rhombohedral zirconium tin nitride ZrSn2N4 (R3m, No. 160) | PET-OMAD-S+D3(BJ) (machine-learned potential) (remark: without LO-TO splitting) | highest Γ-point phonon frequency: 785 1/cm
monoclinic TiSn3S4Te4 (C2/m, No. 12), Cl incorporated on the S sublattice, 1/12 substitution | DFT-PBEsol | electronic density of states near the Fermi level (within about 0.4 eV): 0.384 states/eV per atom
rhombohedral Sr2CaPd7Pt2 intermetallic (R-3m, No. 166) | DFT (r2SCAN) | partial DOS of Sr 4d states at E_F per eV and Sr atom: 0.15 | partial DOS of Ca 3d states at E_F per eV and Ca atom: 0.12 | partial DOS of Pd 4d states at E_F per eV and Pd atom: 0.84 | partial DOS of Pt 5d states at E_F per eV and Pt atom: 1.18
Zr2Rh2Zn (Immm) | DFT (r2SCAN) | minimum rhodium–zinc bond distance d_min: 2.57 Å | minimum zirconium–rhodium bond distance d_min: 2.68 Å
rhombohedral silver zinc fluoride Ag7ZnF12 (R-3, No. 148) | DFT (r2SCAN) | total magnetic moment per atom: 0.15 μB/atom
Ca3Ge0.619Sn0.381O (Pm-3m, No. 221), random alloy | hybrid DFT (HSE06) | computed band gap bowing parameter: 0.01 eV
tetragonal RbLi2SbS4 (I-42m, No. 121) | r2SCAN+rVV10 | ⟨V_Bader⟩(Rb): 25.3 Å³ | ⟨V_Bader⟩(Li): 4.3 Å³ | ⟨V_Bader⟩(Sb): 18.2 Å³ | ⟨V_Bader⟩(S): 36.1 Å³
Sc2VCo3 (P63/mmc) | DFT (r2SCAN) | λ at the reflectance dip: 740 nm | R_min at the reflectivity dip: 56 %
SrCuGe (P4/nmm), neutral Ge interstitial, 24-atom cell | hybrid DFT (HSE06) | electronic density of states near the Fermi level (within about 0.4 eV): 0.318 states/eV per atom
quartz-type AlAsO4(10-11), a half layer of Al termination above AlO, from the bulk band edges | hybrid DFT (HSE06) | surface electron affinity χ: 3.98 eV
amorphous Si–Al–Y–O–N (23.9 at.% Si, 11.6 at.% Al, 1.9 at.% Y, 52 at.% O and 10.7 at.% N) | DFT (r2SCAN) (remark: a learned potential made the glass) | E_form: -2.645 eV atom⁻¹
hexagonal LiSrPO4 (P61, No. 169), at a temperature of 300 K | DFT (r2SCAN) | wavenumber below which vibrational modes carry 50% of the heat current: 42 1/cm | wavenumber below which vibrational modes carry 90% of the heat current: 131 1/cm
RhPdSn4 (P4/mmm) | DFT (r2SCAN) | principal EFG component V_zz at the Sn site: -5.10 ×10²¹ V/m² | EFG asymmetry parameter η at the Sn site: 0.95
monoclinic TlBrCl4 (C2/c, No. 15) | r2SCAN+rVV10 | minimum bromine–chlorine bond distance d_min: 2.39 Å | minimum thallium–chlorine bond distance d_min: 2.59 Å
rhombohedral KGeBi (R3m, No. 160) | SG4 (remark: without LO-TO splitting) | highest Γ-point phonon frequency: 194 1/cm
rhombohedral ordered Sn0.2Ge0.2Si0.6 (R3m, No. 160) | hybrid DFT (HSE06) (remark: doubtful: it includes the strain energy of another functional's geometry) | formation energy: 0.11 eV atom⁻¹